Simulation summary

Compound	Space group	Functional	Result
wolframite-type ScNbO4	P2/c	DFT-PBEsol	unit cell volume (12 atoms) 138.4 Å³
orthorhombic HfGeSi2O8	C222	DFT-PBEsol	unit cell volume 249.7 Å³; number of atoms in the cell 24
tetragonal TiCu2Sb	P4/mmm	DFT-PBEsol	unit cell volume (Z = 1) 59.91 Å³
Na2PtI6	P312	r²SCAN+rVV10	unit cell volume (Z = 1) 328.6 Å³
monoclinic TaNb2Os3Rh6	C2/m	PET-OMAD-S (machine-learned potential)	unit cell volume 343.9 Å³; number of atoms in the cell 24
tetragonal CoPtRu2Al4	P4mm	DFT-PBEsol	unit cell volume 103.9 Å³; number of atoms in the cell 8
tetragonal Ga2Al3P5	I-4m2	PBEsol+D3(BJ)	unit cell volume 403.4 Å³; number of formula units Z 2
TiInSn	Cmcm	DFT-PBEsol	unit cell volume (Z = 4) 242.6 Å³